Computed values

When CuMnVO<sub>4</sub> in Cmcm (start: r²SCAN) is calculated with G0W0@r²SCAN, the band gap by G0W0 from r2SCAN is 2.13 eV, the least direct gap within one spin by G0W0 from r2SCAN is 2.24 eV, the splitting of the conduction edge between the spins by G0W0 from r2SCAN is 0.00 eV and the splitting of the valence edge between the spins by G0W0 from r2SCAN is 0.00 eV.